We ran r2SCAN meta-GGA on LaHfCoSi in P21/m and found that its unit cell volume (Z = 8) is 654.4 Å³.

When NbZrSTe3 in P3m1 is calculated with optPBE-vdW, the unit cell volume (6 atoms) is 166.1 Å³ and the volume per atom is 27.69 Å³.

When Li3CrAl2O6 in P21/c is calculated with PBE+U, the unit cell volume is 252.2 Å³ and the number of formula units Z is 2.

When CaZn10In in I41/amd is calculated with r2SCAN meta-GGA, the unit cell volume (Z = 4) is 782.9 Å³.

When La4Ni3PdO10 in P-1 is calculated with r2SCAN meta-GGA, the unit cell volume (Z = 1) is 233.9 Å³ and the volume per atom is 13.00 Å³.

We ran r2SCAN meta-GGA on YFe6Ga6 in Immm and found that its unit cell volume is 369.7 Å³ and its number of formula units Z is 2.

We ran HSEsol on FeSb2 in I4/mcm and found that its unit cell volume is 243.6 Å³ and its number of formula units Z is 4.

We ran DFT-LDA on TaCo in P4/mmm and found that its unit cell volume is 26.63 Å³, its number of atoms in the cell is 2 and its volume per atom is 13.32 Å³.

When CdAl2HfO6 in P-6m2 is calculated with SevenNet-0 (machine-learned potential), the unit cell volume is 126.0 Å³ and the number of atoms in the cell is 10.

When Al5AsSb4 in Imm2 is calculated with HSE06 hybrid DFT, the unit cell volume (20 atoms) is 559.2 Å³.

We ran r²SCAN+rVV10 on HfZrS3Te in P3m1 and found that its unit cell volume (6 atoms) is 148.6 Å³ and its volume per atom is 24.76 Å³.

We ran r²SCAN+rVV10 on Bi2ZnF12 in P-1 and found that its unit cell volume is 199.3 Å³ and its number of formula units Z is 1.

When Pb4Se3Te in P4mm is calculated with rev-vdW-DF2, the unit cell volume is 246.2 Å³, the number of formula units Z is 1 and the volume per atom is 30.77 Å³.

We ran r2SCAN meta-GGA on Pd2Au5 in C2/c and found that its unit cell volume is 469.8 Å³ and its number of atoms in the cell is 28.

We ran HSE06 hybrid DFT on monoclinic copper germanium sulfide in Cc and found that its unit cell volume (Z = 4) is 447.4 Å³.

When LaPd2Ge2 in I4/mmm is calculated with DFT (PBEsol), the unit cell volume is 189.5 Å³ and the number of formula units Z is 2.

We ran r2SCAN meta-GGA on CuIn3N2S2 in P-4m2 and found that its unit cell volume (8 atoms) is 145.5 Å³ and its volume per atom is 18.19 Å³.

We ran DFT (PBEsol) on MgSe (magnesium selenide) in P42/mnm and found that its unit cell volume is 218.3 Å³ and its number of formula units Z is 4.

We ran DFT (PBEsol) on Mn3NiN (manganese nickel nitride) in P4/mmm and found that its unit cell volume (Z = 1) is 50.94 Å³.

When K2BaV4O12 in I-4 is calculated with PBE+U, the unit cell volume is 709.5 Å³ and the number of formula units Z is 2.

We ran r²SCAN+rVV10 on Ta2WSe6 in C2/m and found that its unit cell volume (Z = 2) is 396.0 Å³.

We ran r2SCAN meta-GGA on Ti2CuAu in Pmma and found that its unit cell volume is 124.7 Å³ and its number of atoms in the cell is 8.

We ran r2SCAN meta-GGA on Pd2Sn3Pb in Pn-3m and found that its unit cell volume (12 atoms) is 282.5 Å³.

We ran DFT (PBEsol) on CaMgAgGa in F-43m and found that its unit cell volume (16 atoms) is 330.1 Å³.

When Rb2AgF3 in Immm is calculated with DFT (PBEsol), the unit cell volume (Z = 2) is 229.4 Å³.

We ran r2SCAN meta-GGA on Ag2HgSiSe2S2 in C2 and found that its unit cell volume is 382.4 Å³, its number of formula units Z is 2 and its volume per atom is 23.90 Å³.

When V5S4 in I4/m is calculated with r²SCAN+D3(BJ)-ATM, the unit cell volume (Z = 2) is 249.1 Å³.

When AgCrO4 in Pnma is calculated with r²SCAN+U, the unit cell volume is 339.1 Å³ and the number of atoms in the cell is 24.

When MnPdGe in P-62m is calculated with DFT-LDA, the unit cell volume (9 atoms) is 123.6 Å³ and the volume per atom is 13.74 Å³.

When Zn7Al in Fm-3m is calculated with HSE06 hybrid DFT, the unit cell volume (32 atoms) is 496.1 Å³ and the volume per atom is 15.50 Å³.

When CoNiCu2 in R3m is calculated with r2SCAN meta-GGA, the unit cell volume (hexagonal axes, 12 atoms) is 132.7 Å³.

When Zr3Sn3N8 in R-3m is calculated with PET-OMat-S (machine-learned potential), the unit cell volume (hexagonal axes) is 579.5 Å³, the number of atoms in the cell is 42 and the volume per atom is 13.80 Å³.